Calculated properties

tetragonal Ba3 F2 O5 Sc2 (space group No. 139) (300 K) was studied in DFT-r2SCAN, where its median mean free path of heat-carrying phonons equals 13 nm, its κ-weighted median phonon speed equals 2.6 km/s and its median heat-carrier lifetime equals 6.2 ps.
orthorhombic Mg6 Si1 Sn2 (space group No. 71) (600 K) was studied in DFT-r2SCAN, where its median mean free path of heat-carrying phonons equals 24 nm, its κ-weighted median phonon speed equals 2.8 km/s and its median heat-carrier lifetime equals 8.0 ps.